Simulation summary

At the MACE-MPA-0 (machine-learned potential) level, RhNiIn₂ [P4/mmm, no. 123] shows a highest Γ-point phonon frequency of the simulation cell of 205.6 cm^-1.
According to PBEsol+D3(BJ), Cs₂MgI₄ [I4/mmm, no. 139] has a highest Γ-point phonon frequency of the simulation cell of 227.1 cm^-1.
According to PET-MAD-S 1.6 (machine-learned potential), BaSrMgB2S6 [Cm] has a highest Γ-point phonon frequency of the simulation cell of 858.6 cm^-1.
According to r²SCAN, potassium tetrabromopalladate (K₂PdBr₄) [I4/mmm, no. 139] has a highest Γ-point phonon frequency of the simulation cell of 245.2 cm^-1.